Compound, Space group, System, Theory, Strain energy [meV atom⁻¹], Average in-plane stress (tensile positive) [GPa]
hcp Ag, P63/mmc, +2% biaxial strain in the (11-20) plane, GFN1-xTB (tight binding), 6.952, 2.909